DFT results

[LDA] In2AlGaN3Sb (No. 6): unit-cell volume (Z = 1) = 131.4 Å³, volume per atom = 16.43 Å³
[LDA] Cd6InSb (I4/mmm): unit-cell volume = 351.8 Å³, number of atoms in the cell = 16
[PET-OMat-S (machine-learned potential)] SnSiC2 (No. 160): unit-cell volume (hexagonal axes) = 160.5 Å³, number of formula units Z = 3
[PBE+D3(BJ)] InVP2Cl2 (No. 187): unit-cell volume (6 atoms) = 129.4 Å³, volume per atom = 21.57 Å³
[r²SCAN+rVV10] RbPrSiTe4 (P21/m): unit-cell volume (Z = 2) = 507.6 Å³
[r²SCAN+U] Sr2TiMoO6 (No. 47): unit-cell volume = 124.2 Å³, number of formula units Z = 1
[r²SCAN+U+rVV10] Mn2FeNbO6 (R3): unit-cell volume (hexagonal axes) = 332.1 Å³, number of atoms in the cell = 30, volume per atom = 11.07 Å³
[PET-OMat-S (machine-learned potential)] AgAuTe (No. 12) (remark: doubtful: it relaxed to a cell whose proportions differ from the given one's by over 8%): unit-cell volume (12 atoms) = 310.3 Å³
[PET-MAD-S 1.6 (machine-learned potential)] SrYGaO4 (No. 107): unit-cell volume = 175.0 Å³, number of formula units Z = 2
[r²SCAN+U] Ba2LuUO6 (No. 225): unit-cell volume = 652.0 Å³, number of formula units Z = 4
[PET-OMat-S (machine-learned potential)] Y6PSb5 (No. 12): unit-cell volume (24 atoms) = 686.6 Å³
[r²SCAN+U] BaMoF6 (No. 148): unit-cell volume (hexagonal axes) = 425.5 Å³, number of atoms in the cell = 24
[r²SCAN] Ta4Si3 (No. 127): unit-cell volume = 651.0 Å³, number of atoms in the cell = 42
[r²SCAN] Hf3NbCN3 (No. 38): unit-cell volume (16 atoms) = 185.8 Å³, volume per atom = 11.61 Å³
[r²SCAN+D4] Ga8P3NAs4 (R3m): unit-cell volume (hexagonal axes, 48 atoms) = 958.0 Å³
[r²SCAN] Fe3Ge8Te8 (No. 8): unit-cell volume (38 atoms) = 971.3 Å³